At the revPBE level, rhombohedral Lu4IrAuAg2 (R-3m) shows a unit cell volume (hexagonal axes, 24 atoms) of 520.4 Å³.

At the r2SCAN meta-GGA level, beta-HgS (F-43m) (remark: doubtful) shows a unit cell volume of 210.7 Å³, a number of formula units Z of 4 and a volume per atom of 26.34 Å³.

According to r2SCAN meta-GGA, tetragonal MnTi3N3 (P4/nmm) has a unit cell volume (Z = 2) of 140.7 Å³.

According to DFT-LDA, BeTe (Fm-3m) has a unit cell volume (8 atoms) of 146.1 Å³.

According to r2SCAN+rVV10, cubic Na3TaSe4 (I-43m) has a unit cell volume (Z = 2) of 405.0 Å³.

At the r2SCAN meta-GGA level, full-Heusler Rh2MnSn shows a unit cell volume of 245.0 Å³, a number of atoms in the cell of 16 and a volume per atom of 15.31 Å³.

At the LDA+U level, cubic Sr2ZrSnO6 (Fm-3m) shows a unit cell volume (40 atoms) of 538.5 Å³.

At the r2SCAN+U level, trigonal Na3MnRhO3F2 (P3m1) shows a unit cell volume (10 atoms) of 116.7 Å³ and a volume per atom of 11.67 Å³.

According to r2SCAN+rVV10, hexagonal LiBaSb (P63/mmc) has a unit cell volume of 189.7 Å³, a number of atoms in the cell of 6 and a volume per atom of 31.62 Å³.

At the r2SCAN meta-GGA level, In2P2S2TeSe5 (P1) shows a unit cell volume of 348.1 Å³ and a number of atoms in the cell of 12.

At the r2SCAN meta-GGA level, hexagonal MgAlSi (P-62m) shows a unit cell volume of 158.0 Å³ and a number of formula units Z of 3.

According to r2SCAN+U, CaCr3(P2O7)2 (P21/c) has a unit cell volume of 517.0 Å³ and a number of atoms in the cell of 44.

According to r2SCAN meta-GGA, hexagonal RbCo5In6 (P6/mmm) has a unit cell volume of 238.9 Å³, a number of atoms in the cell of 12 and a volume per atom of 19.91 Å³.

According to r2SCAN+rVV10, monoclinic BiTeS (C2/m) has a unit cell volume (12 atoms) of 373.1 Å³.

According to TM, cubic Y6In2O (Fm-3m) has a unit cell volume (Z = 4) of 891.9 Å³.

According to r2SCAN+rVV10, monoclinic Zn2Be8PoTe9 (Cm) has a unit cell volume of 949.6 Å³, a number of formula units Z of 2 and a volume per atom of 23.74 Å³.

According to BEEF-vdW, rhombohedral Zr2V3Al (R-3m) has a unit cell volume (hexagonal axes) of 306.3 Å³ and a number of formula units Z of 3.

At the DFT-LDA level, fcc lithium metal shows a unit cell volume (4 atoms) of 76.84 Å³.

According to GGA-PBEsol, cubic BaCaTi2O6 (Fm-3m) has a unit cell volume of 478.2 Å³ and a number of formula units Z of 4.

At the r2SCAN meta-GGA level, monoclinic MgPtMoO6 (P2/c) shows a unit cell volume (72 atoms) of 780.5 Å³.

At the r2SCAN meta-GGA level, tetragonal Ti2Ni12AlGa (I4/mmm) shows a unit cell volume of 357.5 Å³ and a number of atoms in the cell of 32.

At the optB88-vdW level, rhombohedral Sc2TeSe (R-3m) shows a unit cell volume (hexagonal axes) of 276.8 Å³ and a number of atoms in the cell of 12.

At the HSE06 hybrid DFT level, rhombohedral Co3Si2 (R-3m) (remark: doubtful) shows a unit cell volume (hexagonal axes) of 377.8 Å³ and a number of atoms in the cell of 30.

According to HSE06 hybrid DFT, yuanjiangite (AuSn) has a unit cell volume (Z = 2) of 92.40 Å³.